First-principles data

## AgMn2GaSe4 [I-42m], on the lattice of AgCd2GaSe4
GW (G₀W₀@HSE06) results
calculated bandgap energy: 1.79 eV

## CaIrF5 [C2/c]
HSE06 results
calculated bandgap energy: 3.14 eV

## Zn4Hg2Se2TeS3 [No. 5]
HSE06 results
calculated bandgap energy: 1.52 eV

## MgZnWO5 [No. 15]
r2SCAN results
calculated bandgap energy: 3.52 eV

## RbPbP [No. 186], in the RbPbAs lattice
evGW0@PBEsol results
calculated bandgap energy: 0.74 eV

## Na2PbNpCl8 [P2/m]
r2SCAN+rVV10 results
calculated bandgap energy: 1.07 eV

## K2Na2GeO4 [No. 12]
HSE06 results
calculated bandgap energy: 2.30 eV

## IrSF [Pnma]
r2SCAN+rVV10 results
calculated bandgap energy: 1.21 eV

## C7H7N5O2S [P-1], at 1.5 GPa
r2SCAN+D3(BJ) results
calculated bandgap energy: 3.82 eV

## Zn0.625Mg0.375GeP2 [I-42d], random alloy
HSE06 results
calculated bandgap energy: 2.01 eV

## CdS6I2 [No. 12]
HSE06 results
calculated bandgap energy: 2.76 eV

## W2AlB2 [No. 127]
r2SCAN results
calculated bandgap energy: 0.00 eV

## Al0.969B0.031P [F-43m], random alloy
HSE06 results
calculated bandgap energy: 2.24 eV

## CaY4Ni2Bi [No. 140]
r2SCAN results
calculated bandgap energy: 0.00 eV

## HfCuPb [No. 62], (100)-plane biaxial strain: +2%
r2SCAN results
calculated bandgap energy: 0.00 eV

## LiHfNO [No. 59]
RS-DDH results
calculated bandgap energy: 3.37 eV